Simulation summary

Crystal	Symmetry	System	measured	Theory	Remark	Result
CsBaSb	P63/mmc	(10-13) surface	-	r²SCAN	-	γ$_{surf}$ 0.3 J/m2
ZrGeO4	I41/a	-	-	PBE0	-	theoretical direct band gap 6.74 eV; theoretical density 6.07 g/cc
Pb$_{2}$GdTaO$_{6}$	C2/m, monoclinic	-	-	r²SCAN	-	distance to the convex hull 69 meV atom⁻¹; cohesive energy (E$_{coh}$) 6.00 eV atom⁻¹; theoretical density 9.61 g/cc; ΔE$_{f}$ with SOC -2.471 eV atom⁻¹
YNpCl$_{6}$	C2, monoclinic	-	-	r²SCAN+rVV10	-	cell volume per atom 31 Å^3/atom
SrMoSbO$_{6}$	P-31c, trigonal	temperature: 300 K	-	r²SCAN+U	-	50% quantile of the κ$_{L}$-weighted phonon frequency distribution for a 100 nm grain size 65 cm^-1; 90% quantile of the κ$_{L}$-weighted phonon frequency distribution for a 100 nm grain size 220 cm^-1
GaAlP$_{2}$	P-4m2, tetragonal	-	-	r²SCAN	-	high-frequency dielectric constant 8.33; ε$_{0}$ − ε$_{∞}$ 2.13; optical refractive index 2.89; birefringence δ 0.003; normal-incidence reflectivity from ε$_{∞}$ 0.236; electronic contribution to the polarizability 13.8 Å³ per formula unit
BaCa$_{5}$Te$_{6}$	C2/m, monoclinic	native Te interstitial ($\mathrm{Te_{i}}$)	-	r²SCAN+rVV10 with HSE06 band edges	-	E(0/+1) - E$_{VBM}$ 0.19 eV; E$_{CBM}$ - E(0/+1) 2.07 eV
SrMg$_{11}$Zn	C2/m, monoclinic	-	-	r²SCAN	-	ε′(633 nm) -26; optical dielectric constant (imaginary part, 633 nm) 16
CuHgCdAlTe4	I-4	bands: hse06, direction: fastest, kelvin: 300, field: 100, length: 50	-	ensemble Monte Carlo (on r²SCAN's valleys corrected by HSE06)	-	maximum electron drift velocity 1.32 10⁷ cm/s; applied field needed to bring electrons to 90% of their highest drift velocity 8.2 kV/cm; field E$_{p}$ at the maximum of the electron velocity-field characteristic 11 kV/cm; electron drift velocity reduction from E$_{peak}$ to 2E_peak 21 %; electron drift velocity v$_{d}$ at E = 100 kV/cm 0.60 10⁷ cm/s; average energy per electron in an electric field of 100 kV/cm 0.685 eV
clinobarylite (BaBe$_{2}$Si$_{2}$O$_{7}$)	-	n-type carriers	-	r²SCAN + SOC	-	thermopower at room temperature for a doping level of 1e+18 cm⁻³ -391 uV/K; thermopower at room temperature for a doping level of 1e+19 cm⁻³ -202 uV/K; thermopower at room temperature for a doping level of 1e+20 cm⁻³ -63 uV/K
Sc2NiAl3	P63/mmc	-	-	r²SCAN	-	shear modulus G 81.6 GPa; Young's modulus 196 GPa; Poisson's coefficient ν 0.20; theoretical density 3.82 g/cc; bulk modulus −V(∂P/∂V) 108 GPa; universal anisotropy factor A$_{U}$ 0.01
PbMn$_{3}$(PO$_{4}$)$_{3}$	Imma, orthorhombic	-	-	r²SCAN+U	-	distance to the convex hull 0.0 meV atom⁻¹; theoretical density 4.56 g/cc; ΔE$_{f}$ with SOC -2.340 eV atom⁻¹
Tl3AgCr4O14	C2/c	-	-	r²SCAN	-	electron DOS mass m$_{de}$ 9.2 m₀; 300 K effective density of conduction-band states N$_{C}$ 7e+20 cm^-3; spacing of the two lowest CBs 0.00 eV; m$_{h}$* 14 m₀; valence-band density-of-states effective mass 12 m₀; effective density of states in the valence band at room temperature 1e+21 cm^-3
Nb$_{2}$RhTe$_{4}$	C2/m, monoclinic	-	-	r²SCAN	-	46 component of the elastic stiffness tensor in Voigt notation 6.8 GPa
Ti$_{2}$InN	P6$_{3}$/mmc, hexagonal	-	superconducting temperature = 7.3 K (Cr2AlC type, polycrystal, resistivity)	r²SCAN	-	λ 0.44; Σλ_ν/λ for the three lowest phonon branches (ν = 1–3) 9 %; superconducting transition temperature 1.0 K; superconducting critical temperature T$_{c}$ (anisotropic calculation) 1.8 K; Tc (McMillan) 1.2 K; Allen-Dynes superconducting critical temperature 1.2 K
SrSnTeO6	P312	O vacancy, in the growth that favours it most	-	r²SCAN with HSE06 band edges	further charges may be stable	defect formation energy ΔH$_{D}$,q (q = +2, E$_{F}$ = E$_{V}$) -2.34 eV; defect formation energy ΔH$_{D}$,q (q = +1, E$_{F}$ = E$_{V}$) -0.40 eV; defect formation energy ΔH$_{D}$,q (q = 0, E$_{F}$ = E$_{V}$) 1.95 eV